| Formula | Symmetry | Theory | States at the Fermi level [per eV per atom] |
|---|---|---|---|
| orthorhombic LaIr$_2$In$_5$ | No. 71 | r2SCAN | 0.45 |
| orthorhombic Sc$_2$AgZn$_3$ | No. 25 | r2SCAN | 0.58 |
| tetragonal AgGa$_{14}$Al | No. 123 | r2SCAN | 0.33 |
| monoclinic La$_8$RuGa$_2$ | No. 12 | r2SCAN | 0.75 |
| tetragonal YCoCuSi$_2$ | No. 119 | r2SCAN | 0.32 |
| tetragonal Sr$_2$PtAu$_3$Zn$_4$ | No. 115 | r2SCAN | 0.41 |
| rhombohedral Sr$_2$Pd$_3$Ag | No. 166 | r2SCAN | 0.38 |
| hexagonal Zr$_4$GaAsN$_2$ | No. 187 | r2SCAN | 0.36 |
| trigonal La$_3$Rh$_9$P$_2$ | No. 164 | r2SCAN | 0.59 |
| monoclinic CaLa$_8$Co$_4$ | No. 12 | r2SCAN | 0.78 |
| monoclinic Y$_4$CTe | No. 15 | r2SCAN | 0.65 |
| monoclinic ScZr$_2$Ti$_3$N$_6$ | No. 12 | r2SCAN | 0.36 |
| monoclinic ScTi$_2$Se$_4$ | No. 12 | r2SCAN | 0.31 |
| Hf5MnRh4 | P4/mmm | r2SCAN | 0.59 |
| monoclinic Sr$_2$InSn$_3$ | No. 8 | r2SCAN | 0.44 |
| tetragonal Sr$_2$MgGa$_4$Ge$_3$ | No. 115 | r2SCAN | 0.42 |
| orthorhombic TiV$_2$Au | No. 40 | r2SCAN | 0.84 |
| monoclinic Co$_3$GaSn$_5$ | No. 12 | r2SCAN | 0.23 |
| monoclinic SrAu$_3$Ge$_2$ | No. 12 | r2SCAN | 0.37 |
| rhombohedral Cu$_2$Au$_2$Zn$_3$ | No. 166 | r2SCAN | 0.25 |
| tetragonal W$_2$CrIr$_9$ | No. 123 | r2SCAN | 0.51 |
| monoclinic La₆AuTe₅ | C2/m, monoclinic | r2SCAN+rVV10 | 0.52 |
| monoclinic Y$_2$Co$_2$Al | No. 15 | r2SCAN | 0.71 |
| LaZn2GaGe | Imm2 | r2SCAN | 0.22 |
| hexagonal Mg$_{15}$Ga | No. 187 | r2SCAN | 0.36 |
| orthorhombic La$_{11}$Mg$_9$Pd$_4$ | No. 65 | r2SCAN | 0.83 |
| monoclinic PtInGe | No. 12 | r2SCAN | 0.32 |
| Pd2CrTe6 | C2/m | r2SCAN+rVV10 | 0.32 |
| monoclinic Y$_2$FeGe$_2$ | No. 12 | r2SCAN | 0.48 |
| YScCTe | P-3m1 | r2SCAN | 0.14 |
| monoclinic La$_6$SnTe$_5$ | No. 12 | r2SCAN+rVV10 | 0.53 |
| hexagonal InBi | No. 176 | r2SCAN+rVV10 | 0.52 |